Simulation summary

Within r2SCAN meta-GGA, calcium iron iridium germanide (CaFeIrGe<sub>2</sub>) (space group I-4m2) ((100) plane strained biaxially by +0.75%) is found to have a unit-cell parameter c of 10.79 angstrom, a mass density of 8.121 g/cc, a ⟨d<sub>NN</sub>⟩ of 2.595 angstrom, a minimum first-shell distance around Fe of 2.457 angstrom, a first-shell Fe bond distance (max.) of 2.471 angstrom and a lattice strain Δd/d<sub>0</sub> of the (100) planes of -0.643 %. hafnium ruthenium iodide (HfRuI<sub>6</sub>) (space group P-31m) was studied in r²SCAN+rVV10, where its unit-cell parameter c equals 6.460 angstrom, its mass density equals 6.034 g/cc and its ⟨d<sub>NN</sub>⟩ equals 2.742 angstrom. Cd2HgZn2Te5 (space group I-4m2) was studied in DFT (PBEsol) (remark: doubtful), where its unit-cell parameter c equals 31.76 angstrom. MgCdAt4 (space group I-4) (1 + 1 superlattice) was studied in HSE06 hybrid DFT (remark: doubtful), where its unit-cell parameter c equals 12.28 angstrom. Within DFT (PBEsol), Eu<sub>2</sub>PBr (space group R-3m) (+2% uniaxial deformation along [11-20]) is found to have a unit-cell parameter c of 20.76 angstrom, a mass density of 6.429 g/cc, a ⟨d<sub>NN</sub>⟩ of 2.923 angstrom, a minimum first-shell distance around Br of 3.114 angstrom, a first-shell Br bond distance (max.) of 3.130 angstrom and an average Poisson strain of -0.525 %. Experiment gives unstrained Eu2PBr (anti-NaFeO2 type, R-3m) a = 4.385, c = 21.9 Å. AuSbO2 (space group R-3m) (-2% biaxial strain in the (0001) plane) was studied in r2SCAN meta-GGA (remark: doubtful), where its unit-cell parameter c equals 18.66 angstrom and its ⟨d<sub>NN</sub>⟩ equals 2.100 angstrom.